First-principles data

- C15 ScAl<sub>2</sub>: GGA-PBEsol conventional cell volume 426.5 Å³, number of atoms in the cell 24
- TaW3Ge2Si6 (Cm): GGA-PBEsol cell volume (24 atoms) 336.8 Å³
- MgZn2Ga2O6 (Cm): LDA cell volume (22 atoms) 238.7 Å³
- Ca-Zn-Ga-Al compound Ca<sub>2</sub>ZnGa<sub>4</sub>Al<sub>3</sub> (P-4m2, No. 115): r²SCAN unit cell volume (10 atoms) 197.4 Å³
- strontium metatantalate (C2/m, No. 12): PET-OMAD-S (machine-learned potential) cell volume V (Z = 2) 262.4 Å³
- 1T-zirconium(IV) telluride (P-3m1, No. 164): r2SCAN+rVV10 unit cell volume 92.73 Å³, number of formula units Z 1
- cubic barium zirconium oxide: GGA-PBE unit cell volume (Z = 1) 76.01 Å³
- magnesium metagermanate (P2<sub>1</sub>/m, No. 11): r2SCAN+D3(BJ) volume of the conventional unit cell 118.5 Å³, number of atoms in the cell 10
- Pd3As2Se4 (C2/c): r2SCAN+rVV10 unit-cell volume (Z = 4) 771.1 Å³, volume per atom 21.42 Å³
- Heusler Co<sub>2</sub>MnSi: r2SCAN+rVV10 unit cell volume (16 atoms) 172.6 Å³
- C10H8N2O8 (P21/c): r2SCAN+rVV10 cell volume 513.5 Å³, number of atoms in the cell 56, volume per atom 9.170 Å³
- HfTiNi2Si2 (R3m): GGA-PBEsol unit cell volume (hexagonal axes, 18 atoms) 266.6 Å³
- GeSSe (P3m1, No. 156): LDA volume of the unit cell (Z = 1) 60.17 Å³, volume per atom 20.06 Å³
- CuPdP (P4/nmm): r2SCAN+rVV10 unit cell volume 80.70 Å³, number of atoms in the cell 6
- Li-Ac-In-Pb compound Li<sub>3</sub>Ac<sub>2</sub>InPb<sub>4</sub> (P-4m2, No. 115): r²SCAN volume of the unit cell (Z = 1) 269.0 Å³
- double perovskite barium magnesium tungstate (Fm-3m, No. 225): GGA-PBE cell volume V 546.4 Å³, number of formula units Z 4
- Fe-Ir compound FeIr<sub>2</sub> (I4/mmm, No. 139): r²SCAN volume of the conventional unit cell 81.18 Å³, number of atoms in the cell 6, volume per atom 13.53 Å³
- InZrN<sub>2</sub> (indium zirconium nitride) (P4/mmm, No. 123): rMS-RPBEl unit cell volume 51.21 Å³, number of formula units Z 1
- Ga<sub>5</sub>As<sub>4</sub>Sb (R3m, No. 160): PET-OMAD-S (machine-learned potential) conventional cell volume (hexagonal axes) 714.8 Å³, number of atoms in the cell 30
- half-Heusler MnIrSb: r²SCAN cell volume (12 atoms) 228.6 Å³
- HfSnO4 (P2/c): HSE volume of the unit cell (Z = 2) 144.8 Å³
- CaPd2GeP (Fmm2): BEEF-vdW unit cell volume (Z = 4) 368.6 Å³
- Au-Cu-Sn-Bi compound Au<sub>2</sub>Cu<sub>2</sub>Sn<sub>3</sub>Bi (P3m1, No. 156): PET-MAD-S 1.6 (machine-learned potential) unit cell volume (Z = 1) 171.3 Å³
- SrCaCu<sub>2</sub>Sb<sub>2</sub> (strontium calcium copper antimonide) (P-3m1, No. 164): PET-MAD-S 1.6 (machine-learned potential) cell volume V (6 atoms) 148.0 Å³
- TiW<sub>2</sub>ZrSi<sub>4</sub> (titanium tungsten zirconium silicide) (Pmm2, No. 25): GGA-PBE conventional cell volume (8 atoms) 126.6 Å³, volume per atom 15.82 Å³
- Cd3PbSn2S6 (Pm): PET-MAD-S 1.6 (machine-learned potential) unit cell volume 277.4 Å³, number of atoms in the cell 12
- YNbO3 (Pbcn): r²SCAN unit cell volume (40 atoms) 510.4 Å³
- CoAuInSb (cobalt gold indium antimonide) (Pmn2<sub>1</sub>, No. 31): r²SCAN volume of the unit cell 157.8 Å³, number of formula units Z 2
- W<sub>4</sub>MoN<sub>5</sub> (tungsten molybdenum nitride) (P-6m2, No. 187): GGA-PBEsol cell volume V (10 atoms) 100.7 Å³
- Ni2PdPt (Cmmm): r²SCAN unit cell volume 104.5 Å³, number of formula units Z 2
- CaCd<sub>2</sub>P<sub>2</sub> (calcium cadmium phosphide) (P-3m1, No. 164): r²SCAN volume of the unit cell 112.1 Å³, number of formula units Z 1
- Cs3RbK2As2 (P3m1): GGA-PBEsol cell volume V (8 atoms) 335.0 Å³